First-principles data

According to PBEsol, N$_{2}$Ti$_{3}$Zn [P$\bar{3}$m1] has a phonon-limited resistivity at 300 K along the best direction of 35.81 μΩ cm, a ratio of the highest to the lowest resistivity by direction of 1.05, a phonon-limited resistivity at 77 K by Ziman's formula of 3.36 μΩ cm, a rise of the phonon-limited resistivity with temperature at 300 K of 0.44 % per K, a Drude lifetime of the electrons at 300 K of 13.8 fs and a plasma energy in PBEsol of 3.10 eV.
According to PBEsol, MoRuZr$_{2}$ [Fm$\bar{3}$m] has a phonon-limited resistivity at 300 K along the best direction of 11.31 μΩ cm, a ratio of the highest to the lowest resistivity by direction of 1.00, a phonon-limited resistivity at 77 K by Ziman's formula of 1.64 μΩ cm, a rise of the phonon-limited resistivity with temperature at 300 K of 0.36 % per K, a Drude lifetime of the electrons at 300 K of 9.1 fs and a plasma energy in PBEsol of 6.91 eV.
According to r²SCAN, Cs2Cd2SnSb [P4mm] has a phonon-limited resistivity at 300 K along the best direction of 38.50 μΩ cm, a ratio of the highest to the lowest resistivity by direction of 40.15, a phonon-limited resistivity at 77 K by Ziman's formula in r2SCAN of 13.14 μΩ cm, a rise of the phonon-limited resistivity with temperature at 300 K in r2SCAN of 0.34 % per K, a Drude lifetime of the electrons at 300 K in r2SCAN of 11.5 fs and a plasma energy in r2SCAN of 2.73 eV.
According to PBEsol, AsSTh [P4/nmm] has a phonon-limited resistivity at 300 K along the best direction of 12.68 μΩ cm, a ratio of the highest to the lowest resistivity by direction of 8.71, a phonon-limited resistivity at 77 K by Ziman's formula of 3.22 μΩ cm, a rise of the phonon-limited resistivity with temperature at 300 K of 0.35 % per K, a Drude lifetime of the electrons at 300 K of 9.5 fs and a plasma energy in PBEsol of 5.36 eV.